Computed values

At the r2SCAN level, Li₂CeP₂ [P3̄m1, trigonal] (at 300 kelvin) shows a phonon thermal conductivity along the a axis of 11 W/(m K), a lattice thermal conductivity along the b axis of 11 W/(m K) and a c-axis phonon thermal conductivity kph of 6.8 W/(m K).